Tl4GeBi2S (space group I-42m, no. 121) by HISS -> unit cell volume (16 atoms) 551.4 Å³, volume per atom 34.46 Å³